Calculated properties

1. ErPdZn (space group P-62m): PBE volume of the conventional unit cell (Z = 3) 175.0 Å³
2. cubic WSrF₆ (space group #225): r2SCAN volume of the conventional unit cell 668.5 Å³, number of formula units Z 4
3. orthorhombic W₃VSe₈ (space group #25): rev-vdW-DF2 volume of the conventional unit cell 244.5 Å³, number of formula units Z 1
4. CuPt-ordered GaP₀.₅As₀.₅: r2SCAN+rVV10 volume of the conventional unit cell (hexagonal axes) 255.3 Å³, number of atoms in the cell 12
5. tetragonal Ba₃GeO₅ (space group #140): SevenNet-0 (machine-learned potential) volume of the conventional unit cell 650.0 Å³, number of atoms in the cell 36
6. tetragonal PtMn₂W (space group #123): PBEsol volume of the conventional unit cell (Z = 1) 51.71 Å³
7. Cs4MnAs2Cl12 (space group R-3m): PBEsol volume of the conventional unit cell (hexagonal axes) 1629 Å³, number of atoms in the cell 57
8. fcc palladium: PBE volume of the conventional unit cell (4 atoms) 61.32 Å³
9. orthorhombic NiIr₅ (space group #38): r2SCAN volume of the conventional unit cell 165.8 Å³, number of atoms in the cell 12
10. monoclinic YSr₂KI₈ (space group #10): r2SCAN+rVV10 volume of the conventional unit cell (Z = 1) 541.6 Å³
11. orthorhombic RuNbTa (space group #42): vdW-DF3-opt2 volume of the conventional unit cell (Z = 4) 196.7 Å³, volume per atom 16.39 Å³
12. rhombohedral Sn₆CuAuAg₄ (space group #148): PET-OMAD-S (machine-learned potential) volume of the conventional unit cell (hexagonal axes, 36 atoms) 783.1 Å³
13. Nb4W5Ta (space group P4/mmm): PET-OMat-S (machine-learned potential) volume of the conventional unit cell (10 atoms) 171.1 Å³
14. In2TeSe (space group P3m1): rev-vdW-DF2 volume of the conventional unit cell (8 atoms) 263.0 Å³
15. rhombohedral ZrNb₃P₆O₂₄ (space group #146): r2SCAN volume of the conventional unit cell (hexagonal axes) 1489 Å³, number of formula units Z 3
16. Ti2W2CN3 (space group Pmm2): r2SCAN volume of the conventional unit cell (8 atoms) 81.00 Å³
17. tetragonal Mo₂CaSrO₈ (space group #82): SevenNet-l3i5 (machine-learned potential) volume of the conventional unit cell 346.9 Å³, number of formula units Z 2
18. cubic BiHgTl₂F₆ (space group #225): PBEsol volume of the conventional unit cell (40 atoms) 821.7 Å³
19. cubic CuPt₆Pd (space group #225): r2SCAN volume of the conventional unit cell 473.3 Å³, number of atoms in the cell 32
20. β-bismuth ferrite (space group #62): r2SCAN+U volume of the conventional unit cell 240.4 Å³, number of formula units Z 4, volume per atom 12.02 Å³
21. orthoferrite SmFeO3 (space group Pnma): PBEsol volume of the conventional unit cell (Z = 4) 227.6 Å³, volume per atom 11.38 Å³
22. monoclinic MnCu₁₂Sr₅Si₆Se₂₄ (space group #5): r2SCANh volume of the conventional unit cell (Z = 2) 2248 Å³
23. HfTiN2O (space group I4mm): r2SCAN+rVV10 volume of the conventional unit cell (Z = 2) 155.9 Å³, volume per atom 15.59 Å³
24. monoclinic Cd₄ZnBeSe₆ (space group #8): HSE12s+SOC volume of the conventional unit cell 611.7 Å³, number of formula units Z 2